Simulation summary

Pm$_2$Br$_5$ [P2$_1$/m] by r²SCAN+rVV10 → electron density of states mass 1.9 m_e, effective density of conduction states at 300 K 6.3e+19 per cm³, distance to the next conduction band of its spin 0.00 eV, hole mass 7.1 m_e, hole density of states mass 8.5 m_e, effective density of valence states at 300 K 6.2e+20 per cm³
vanadomalayaite (CaVSiO$_5$) by r²SCAN+U → electron density of states mass 7.4 m_e, effective density of conduction states at 300 K 5e+20 per cm³, distance to the next conduction band of its spin 0.00 eV, hole mass 5.1 m_e, hole density of states mass 6.6 m_e, effective density of valence states at 300 K 4.3e+20 per cm³